Simulation summary

GGA-PBEsol gives La3AlO6 (space group Pm) (remark: doubtful: it relaxed to a cell whose proportions differ from the given one's by over 8%) a volume of the unit cell of 144.3 Å³ and a number of formula units Z of 1. GGA-PBE gives In2GaAlSe6 (space group P-6m2) a volume of the conventional unit cell of 254.5 Å³ and a number of formula units Z of 1. GGA-PBEsol gives Cu2PbSe3TeZn (space group Cm) a unit-cell volume of 395.4 Å³ and a number of formula units Z of 2. HSE gives N4Ti4V (space group I4/m) a unit cell volume of 179.4 Å³, a number of formula units Z of 2 and a volume per atom of 9.969 Å³. BLYP gives A-type Pr2O3 (space group P-3m1) a volume of the conventional unit cell of 84.40 Å³, a number of atoms in the cell of 5 and a volume per atom of 16.88 Å³. PET-MAD-S 1.6 (machine-learned potential) gives BiIn10Sn4 (space group I4/m) a unit cell volume (30 atoms) of 934.5 Å³. r²SCAN predicts that B4UW (space group Cmmm) has a volume of the conventional unit cell of 253.9 Å³, a number of atoms in the cell of 24 and a volume per atom of 10.58 Å³. r2SCAN+rVV10 gives BiRhRuO6 (space group P21/c) a unit cell volume (Z = 4) of 416.2 Å³ and a volume per atom of 11.56 Å³. LDA+SOC gives Mg3STe2 (space group P-3m1) a unit cell volume of 133.7 Å³, a number of atoms in the cell of 6 and a volume per atom of 22.28 Å³. r²SCAN gives Pt3RhSb4 (space group P2/m) a unit cell volume of 163.2 Å³ and a number of atoms in the cell of 8. GGA-PBEsol predicts that Cd2PbS3 (space group Cmmm) has a volume of the conventional unit cell (Z = 2) of 290.7 Å³. r2SCAN+rVV10 gives nitrosyl fluoride (space group Pnma) a unit cell volume (Z = 4) of 157.8 Å³.